r2SCAN gives BrILi2 [P4/mmm, tetragonal] a computed E_gap of 5.25 eV.
HSE06 gives bismuth(III) fluoride [Ama2, orthorhombic] a computed E_gap of 6.77 eV.
HSE06 gives a sheet of MoSeTe (two layers, parallel, Te over a hollow) a computed E_gap of 1.22 eV.
HSE06 gives thallous thiocyanate [Pbcm, orthorhombic] a computed E_gap of 2.67 eV.
HSE06 gives AuCsH2O2 [P1, triclinic] a computed E_gap of 4.80 eV.
PBE0@PBE predicts that BGaPSb [P3m1, trigonal] (+3% biaxial strain in the (0001) plane) has a computed E_gap of 1.68 eV.
PBE0@PBE predicts that BaHgO2 [R-3m, rhombohedral] has a computed E_gap of 4.65 eV.
PBEsol predicts that BiCoS3 [P4mm, tetragonal] (+1% uniaxial strain along [001]) has a computed E_gap of 0.00 eV.
GW (G0W0 from PBE) gives strontiofluorite (strontium difluoride) a computed E_gap of 10.22 eV.
GW (G0W0 from r2SCAN) gives monoclinic indium orthotantalate a computed E_gap of 5.71 eV.
r2SCAN+D4 predicts that RhTe3 [Pnnm, orthorhombic] has a computed E_gap of 0.00 eV.
PBEsol predicts that CoNiSi4 [P4/mmm, tetragonal] (+1% biaxial strain in the (001) plane) has a computed E_gap of 0.00 eV.